DFT results

formula & symmetry & system & theory & remark & result \\
\hline
RhV$_{3}$O$_{9}$ (rhodium vanadium oxide) & P6$_{3}$/mmc & - & r²SCAN & - & average volume per atom 19.5 Å^3/atom \\
Zr3Ni2Si4 & C2/m & (010) surface, 7.8 Å film & PBEsol & - & N(E) within ~0.2 eV of E$_{F}$ 0.509 states/eV per atom \\
Ca$_{5}$GeBi$_{2}$ & Pnma & - & r2SCAN+rVV10 shifted to the HSE06 gap & - & calculated absorption onset relative to the band gap 0.37 eV; threshold energy for direct absorption of 10 per micrometer 1.51 eV; direct absorption coefficient at 589 nm 33 per μm; ideal PCE at 0.5 μm absorber thickness (direct transitions only) 14.8 % \\
largely disordered BeTi on amorphous Al2O3 with 2 O/nm² between them & - & - & r2SCAN with HSE06 band edges & a learned potential made the glass; doubtful & hole Schottky barrier 4.736 eV \\